aluminum(111) bonded to corundum-structured alumina(0001)
functional: r²SCAN+rVV10
remark: this method failed a lab check: a work of adhesion's change between two substrates
work of separation W_sep: 0.91 J m-2
adhesion work (no more than twice the surface energy of the metal): 0.91 J m-2
contact angle: 97 degrees
expt.: Al on Al2O3 (α): work of adhesion = 0.9 J/m² (single crystal, liquid metal, approximate value)

Ni4TeS3 (Pm, #6), +0.75% uniaxial deformation along [100]
functional: HSE06
calculated VBM–CBM gap: 0.00 eV

Ga7C (P2/m, #10)
functional: r2SCAN
D_calc: 5.48 g cm⁻³
formation energy with respect to competing phases: 53 meV/atom
atomisation energy per atom: 3.38 eV/atom
total DOS at the Fermi energy: 0.21 per eV per atom

Bi2MoO6 (P42/mnm, #136)
functional: r²SCAN shifted to the HSE06 gap
RI at 589 nm (polarization ⊥ c): 3.53
refractive index along the c axis at 589 nm: 4.69